DFT results

| Crystal | Space group | Method | Result |
|---|---|---|---|
| Sc2Nb3Si3 | Amm2 | r²SCAN | N_3d(E<sub>F</sub>) of Sc in states/(eV·Sc atom) 0.39; N_4d(E<sub>F</sub>) of Nb in states/(eV·Nb atom) 0.62; N_3p(E<sub>F</sub>) of Si in states/(eV·Si atom) 0.069 |
| Y8SiSe3S3 | R-3m | r²SCAN | N_4d(E<sub>F</sub>) of Y in states/(eV·Y atom) 0.59; N_3p(E<sub>F</sub>) of Si in states/(eV·Si atom) 0.051; N_4p(E<sub>F</sub>) of Se in states/(eV·Se atom) 0.063; N_3p(E<sub>F</sub>) of S in states/(eV·S atom) 0.049 |
| FeCr<sub>2</sub>Ge | Ama2, no. 40 | r²SCAN | N_3d(E<sub>F</sub>) of Cr in states/(eV·Cr atom) 0.50; N_3d(E<sub>F</sub>) of Fe in states/(eV·Fe atom) 0.79; N_4s(E<sub>F</sub>) of Ge in states/(eV·Ge atom) 0.027; N_4p(E<sub>F</sub>) of Ge in states/(eV·Ge atom) 0.15 |
| MgPtSbO6 | P-31c | r²SCAN | N_5d(E<sub>F</sub>) of Pt in states/(eV·Pt atom) 0.76; N_5s(E<sub>F</sub>) of Sb in states/(eV·Sb atom) 0.010; N_5p(E<sub>F</sub>) of Sb in states/(eV·Sb atom) 0.018; N_2p(E<sub>F</sub>) of O in states/(eV·O atom) 0.32 |
| In<sub>2</sub>AuBa | Cmcm, no. 63 | r²SCAN | N_5d(E<sub>F</sub>) of Ba in states/(eV·Ba atom) 0.53; N_5d(E<sub>F</sub>) of Au in states/(eV·Au atom) 0.080; N_5s(E<sub>F</sub>) of In in states/(eV·In atom) 0.065; N_5p(E<sub>F</sub>) of In in states/(eV·In atom) 0.48 |
| Au<sub>4</sub>TiMg | P4/mmm, no. 123 | r²SCAN | N_3d(E<sub>F</sub>) of Ti in states/(eV·Ti atom) 1.03; N_5d(E<sub>F</sub>) of Au in states/(eV·Au atom) 0.052 |
| La2ScPt2 | P4/mbm | r²SCAN | N_5d(E<sub>F</sub>) of La in states/(eV·La atom) 1.22; N_4f(E<sub>F</sub>) of La in states/(eV·La atom) 0.15; N_3d(E<sub>F</sub>) of Sc in states/(eV·Sc atom) 1.51; N_5d(E<sub>F</sub>) of Pt in states/(eV·Pt atom) 0.17 |
| Al<sub>2</sub>Fe | Fd-3m, no. 227 | r²SCAN | N_3d(E<sub>F</sub>) of Fe in states/(eV·Fe atom) 1.37; N_3p(E<sub>F</sub>) of Al in states/(eV·Al atom) 0.17 |
| InGa8 | I4/mmm | r²SCAN | N_5s(E<sub>F</sub>) of In in states/(eV·In atom) 0.11; N_5p(E<sub>F</sub>) of In in states/(eV·In atom) 0.17; N_4s(E<sub>F</sub>) of Ga in states/(eV·Ga atom) 0.10; N_4p(E<sub>F</sub>) of Ga in states/(eV·Ga atom) 0.22 |
| PtIr<sub>3</sub>La<sub>2</sub>As<sub>4</sub> | P-4m2, no. 115 | r²SCAN | N_5d(E<sub>F</sub>) of La in states/(eV·La atom) 0.43; N_4f(E<sub>F</sub>) of La in states/(eV·La atom) 0.10; N_5d(E<sub>F</sub>) of Ir in states/(eV·Ir atom) 0.50; N_5d(E<sub>F</sub>) of Pt in states/(eV·Pt atom) 0.47; N_4s(E<sub>F</sub>) of As in states/(eV·As atom) 0.047; N_4p(E<sub>F</sub>) of As in states/(eV·As atom) 0.26 |
| Sn<sub>2</sub>Al<sub>4</sub>Ac<sub>3</sub> | C2/m, no. 12 | r²SCAN | N_6d(E<sub>F</sub>) of Ac in states/(eV·Ac atom) 0.60; N_5f(E<sub>F</sub>) of Ac in states/(eV·Ac atom) 0.060; N_3p(E<sub>F</sub>) of Al in states/(eV·Al atom) 0.14; N_5s(E<sub>F</sub>) of Sn in states/(eV·Sn atom) 0.012; N_5p(E<sub>F</sub>) of Sn in states/(eV·Sn atom) 0.093 |
| La<sub>8</sub>AsP<sub>3</sub>Se<sub>4</sub> | R-3m, no. 166 | r²SCAN+rVV10 | N_5d(E<sub>F</sub>) of La in states/(eV·La atom) 0.62; N_4f(E<sub>F</sub>) of La in states/(eV·La atom) 0.10; N_4s(E<sub>F</sub>) of As in states/(eV·As atom) 0.001; N_4p(E<sub>F</sub>) of As in states/(eV·As atom) 0.074; N_3p(E<sub>F</sub>) of P in states/(eV·P atom) 0.063; N_4p(E<sub>F</sub>) of Se in states/(eV·Se atom) 0.065 |